{"formula": "amorphous Co82P18", "xc": "r²SCAN", "remark": "a learned potential made the glass", "vibrational entropy at 300 K [k_B per atom]": 3.39, "zero-point energy [meV/atom]": 39.9}
{"formula": "amorphous Sn0.45Al0.28In0.27O1.725", "xc": "r2SCAN+rVV10", "remark": "a learned potential made the glass", "vibrational entropy at 300 K [k_B per atom]": 2.24, "zero-point energy [meV/atom]": 72.3}
{"formula": "amorphous Ge14Sb24Te62", "xc": "r2SCAN+rVV10", "remark": "a learned potential made the glass", "vibrational entropy at 300 K [k_B per atom]": 5.93, "zero-point energy [meV/atom]": 18.0}
{"formula": "amorphous Mo38N12Zr50", "xc": "r²SCAN", "remark": "a learned potential made the glass; some cells are partly ordered", "vibrational entropy at 300 K [k_B per atom]": 3.92, "zero-point energy [meV/atom]": 35.3}
{"formula": "amorphous B22Co66Ta12", "xc": "r²SCAN", "remark": "a learned potential made the glass", "vibrational entropy at 300 K [k_B per atom]": 3.12, "zero-point energy [meV/atom]": 48.8}
{"formula": "amorphous Si0.79B0.1N0.11 (mass density 2.330 g cm⁻³)", "xc": "r2SCAN+rVV10", "remark": "a learned potential made the glass", "vibrational entropy at 300 K [k_B per atom]": 2.16, "zero-point energy [meV/atom]": 71.2}
{"formula": "amorphous W90Si10", "xc": "r²SCAN", "remark": "a learned potential made the glass; some cells are partly ordered", "vibrational entropy at 300 K [k_B per atom]": 4.39, "zero-point energy [meV/atom]": 28.9}
{"formula": "amorphous Ag10As17S73", "xc": "r2SCAN+rVV10", "remark": "a learned potential made the glass", "vibrational entropy at 300 K [k_B per atom]": 4.17, "zero-point energy [meV/atom]": 37.8}
{"formula": "amorphous As5S50Te45", "xc": "r2SCAN+rVV10", "remark": "a learned potential made the glass", "vibrational entropy at 300 K [k_B per atom]": 4.99, "zero-point energy [meV/atom]": 28.8}
{"formula": "amorphous Ti84Zr16 oxide", "xc": "r2SCAN+rVV10", "remark": "a learned potential made the glass", "vibrational entropy at 300 K [k_B per atom]": 2.06, "zero-point energy [meV/atom]": 73.9}
{"formula": "amorphous Si59H34C7 at 2.000 g/cm³", "xc": "r2SCAN+rVV10", "remark": "a learned potential made the glass; the alloy has partly unmixed", "vibrational entropy at 300 K [k_B per atom]": 1.90, "zero-point energy [meV/atom]": 131}
{"formula": "amorphous B17Si9Zr74", "xc": "r²SCAN", "remark": "a learned potential made the glass", "vibrational entropy at 300 K [k_B per atom]": 3.81, "zero-point energy [meV/atom]": 38.5}